Computed values

LaCo5Si3 [Cmcm, no. 63] by r²SCAN => electrons per atom (filled shells, Si 3p) 3.1, band centre from the Fermi level (filled shells, Si 3p) -3.81 eV
NbRhZn [Imm2, no. 44] by r²SCAN => electrons per atom (filled shells, Nb 4d) 4.5, band centre from the Fermi level (filled shells, Nb 4d) -2.58 eV, electrons per atom (filled shells, Rh 4d) 8.4, band centre from the Fermi level (filled shells, Rh 4d) -2.99 eV, electrons per atom (filled shells, Zn 3d) 9.9, band centre from the Fermi level (filled shells, Zn 3d) -7.67 eV
Mg3Nb2O8 [Cmce, no. 64] by r²SCAN => electrons per atom (filled shells, Nb 4d) 2.6, band centre from the valence band top (filled shells, Nb 4d) -3.16 eV, electrons per atom (filled shells, O 2p) 5.1, band centre from the valence band top (filled shells, O 2p) -2.00 eV
La8RuIr2Pd [P2/m, no. 10] by r²SCAN => electrons per atom (filled shells, Ir 5d) 8.0, band centre from the Fermi level (filled shells, Ir 5d) -3.01 eV, electrons per atom (filled shells, Pd 4d) 9.2, band centre from the Fermi level (filled shells, Pd 4d) -3.87 eV
RbH5P2O8 [C2/c, no. 15] by r²SCAN => electrons per atom (filled shells, O 2p) 5.0, band centre from the valence band top (filled shells, O 2p) -2.58 eV
YbAlB4 [Cmmm] by r²SCAN => electrons per atom (filled shells, Yb 5d) 2.0, band centre from the Fermi level (filled shells, Yb 5d) -5.12 eV, electrons per atom (filled shells, Yb 4f) 13.6, band centre from the Fermi level (filled shells, Yb 4f) -0.46 eV, electrons per atom (filled shells, Al 3p) 1.5, band centre from the Fermi level (filled shells, Al 3p) -6.47 eV
Sc3PtCu2In3 [P-62m] by r²SCAN => electrons per atom (filled shells, Sc 3d) 1.8, band centre from the Fermi level (filled shells, Sc 3d) -1.76 eV, electrons per atom (filled shells, Pt 5d) 9.0, band centre from the Fermi level (filled shells, Pt 5d) -3.60 eV, electrons per atom (filled shells, Cu 3d) 9.7, band centre from the Fermi level (filled shells, Cu 3d) -3.25 eV
monetite (CaHPO4) [P1, no. 1] by r²SCAN => electrons per atom (filled shells, H 1s) 0.4, band centre from the valence band top (filled shells, H 1s) -7.57 eV, electrons per atom (filled shells, P 3p) 1.1, band centre from the valence band top (filled shells, P 3p) -4.81 eV, electrons per atom (filled shells, O 2p) 5.1, band centre from the valence band top (filled shells, O 2p) -2.66 eV
half-Heusler TmAuSn by r²SCAN => electrons per atom (filled shells, Sn 5p) 3.1, band centre from the valence band top (filled shells, Sn 5p) -2.87 eV
Li2La3CmSb2O12 [P1] by r²SCAN => electrons per atom (filled shells, Cm 5f) 7.1, band centre from the valence band top (filled shells, Cm 5f) -0.67 eV, electrons per atom (filled shells, Sb 5s) 0.7, band centre from the valence band top (filled shells, Sb 5s) -7.56 eV, electrons per atom (filled shells, Sb 5p) 1.0, band centre from the valence band top (filled shells, Sb 5p) -4.42 eV
Ba3NF3 [P21/m, no. 11] by r²SCAN => electrons per atom (filled shells, Ba 5p) 5.9, band centre from the valence band top (filled shells, Ba 5p) -12.80 eV, electrons per atom (filled shells, N 2p) 4.8, band centre from the valence band top (filled shells, N 2p) -0.45 eV, electrons per atom (filled shells, F 2p) 5.7, band centre from the valence band top (filled shells, F 2p) -5.65 eV
YCuBC [P4/nmm, no. 129] by r²SCAN => electrons per atom (filled shells, Y 4d) 1.9, electrons per atom (filled shells, Cu 3d) 9.6, band centre from the Fermi level (filled shells, Cu 3d) -3.52 eV, electrons per atom (filled shells, B 2p) 2.7, electrons per atom (filled shells, C 2p) 3.3, band centre from the Fermi level (filled shells, C 2p) -3.15 eV
Ti3Mn2Co [P4/mmm, no. 123] by r²SCAN => electrons per atom (filled shells, Ti 3d) 3.0, band centre from the Fermi level (filled shells, Ti 3d) -1.95 eV, electrons per atom (filled shells, Mn 3d) 6.0, band centre from the Fermi level (filled shells, Mn 3d) -1.70 eV, electrons per atom (filled shells, Co 3d) 7.9, band centre from the Fermi level (filled shells, Co 3d) -2.31 eV
TiNb14Cr [Cmmm, no. 65] by r²SCAN => electrons per atom (filled shells, Ti 3d) 2.8, band centre from the Fermi level (filled shells, Ti 3d) -1.34 eV, electrons per atom (filled shells, Nb 4d) 4.3, band centre from the Fermi level (filled shells, Nb 4d) -1.69 eV, electrons per atom (filled shells, Cr 3d) 4.9, band centre from the Fermi level (filled shells, Cr 3d) -2.01 eV
Ba3Ir4Ge4 [I-43m] by r²SCAN => electrons per atom (filled shells, Ge 4p) 3.1, band centre from the Fermi level (filled shells, Ge 4p) -3.06 eV
Tl2PbPo2 [R-3m, no. 166] by r2SCAN+rVV10 => electrons per atom (filled shells, Tl 6s) 1.7, band centre from the valence band top (filled shells, Tl 6s) -5.75 eV, electrons per atom (filled shells, Tl 6p) 1.3, band centre from the valence band top (filled shells, Tl 6p) -3.57 eV, electrons per atom (filled shells, Pb 6s) 1.9, band centre from the valence band top (filled shells, Pb 6s) -8.09 eV
C10H8BrNO3 [P21] by r2SCAN+rVV10 => electrons per atom (filled shells, N 2p) 2.5, band centre from the valence band top (filled shells, N 2p) -7.09 eV, electrons per atom (filled shells, Br 4p) 5.0, band centre from the valence band top (filled shells, Br 4p) -2.50 eV
Sr3Ni3Ga8 [Immm, no. 71] by r²SCAN => electrons per atom (filled shells, Ni 3d) 9.0, band centre from the Fermi level (filled shells, Ni 3d) -1.66 eV, electrons per atom (filled shells, Ga 4s) 1.2, band centre from the Fermi level (filled shells, Ga 4s) -6.39 eV, electrons per atom (filled shells, Ga 4p) 2.4, band centre from the Fermi level (filled shells, Ga 4p) -2.94 eV
K2MnVCl6 [P21/c, no. 14] by r2SCAN+U => electrons per atom (filled shells, K 3p) 6.0, band centre from the valence band top (filled shells, K 3p) -13.13 eV, electrons per atom (filled shells, Mn 3d) 5.2, band centre from the valence band top (filled shells, Mn 3d) -4.14 eV, electrons per atom (filled shells, V 3d) 3.6, band centre from the valence band top (filled shells, V 3d) -0.88 eV
Cr6Ni16Si7 [Fm-3m, no. 225] by r²SCAN => electrons per atom (filled shells, Cr 3d) 5.0, band centre from the Fermi level (filled shells, Cr 3d) -1.91 eV, electrons per atom (filled shells, Ni 3d) 8.9, band centre from the Fermi level (filled shells, Ni 3d) -2.38 eV, electrons per atom (filled shells, Si 3p) 3.2, band centre from the Fermi level (filled shells, Si 3p) -4.69 eV
MgRhIrSn [F-43m] by r²SCAN => electrons per atom (filled shells, Sn 5p) 2.9, band centre from the Fermi level (filled shells, Sn 5p) -4.83 eV
La2Ir4Ga3Ge [P-4m2, no. 115] by r²SCAN => electrons per atom (filled shells, La 5d) 2.0, band centre from the Fermi level (filled shells, La 5d) -2.99 eV, electrons per atom (filled shells, La 4f) 0.2, band centre from the Fermi level (filled shells, La 4f) -1.97 eV, electrons per atom (filled shells, Ir 5d) 8.1, band centre from the Fermi level (filled shells, Ir 5d) -2.66 eV
Sr2CeHfAs4 [P2/m] by r2SCAN+rVV10 => electrons per atom (filled shells, As 4p) 4.1, band centre from the valence band top (filled shells, As 4p) -1.83 eV
CaMoON2 [P1] by r²SCAN => electrons per atom (filled shells, Mo 4d) 3.7, band centre from the valence band top (filled shells, Mo 4d) -4.20 eV, electrons per atom (filled shells, O 2p) 5.1, band centre from the valence band top (filled shells, O 2p) -3.12 eV, electrons per atom (filled shells, N 2p) 4.1, band centre from the valence band top (filled shells, N 2p) -2.71 eV